GaZr2Si (Amm2)
functional: r2SCAN
electrons per atom (filled shells, Zr 4d): 3.1
band centre from the Fermi level (filled shells, Zr 4d): -1.88 eV
electrons per atom (filled shells, Ga 4s): 1.1
band centre from the Fermi level (filled shells, Ga 4s): -6.94 eV
electrons per atom (filled shells, Ga 4p): 2.4
band centre from the Fermi level (filled shells, Ga 4p): -2.83 eV

Ag2CaO4 (Pbcm)
functional: r2SCAN
electrons per atom (filled shells, Ag 4d): 9.1
band centre from the valence band top (filled shells, Ag 4d): -3.86 eV
electrons per atom (filled shells, O 2p): 5.0
band centre from the valence band top (filled shells, O 2p): -2.20 eV